Computed values

compound; space group; system; functional; CBO vs Si (HSE06, most stable facet) [eV]; hole barrier height from Si (HSE06, most stable facet) [eV]; minimum band offset relative to silicon (HSE06) [eV]
tetragonal Cd4ZnTe5; No. 82; (132) surface plane, against: Si; band alignment (HSE06, as a correction to r2SCAN+rVV10); 0.31; 0.25; 0.25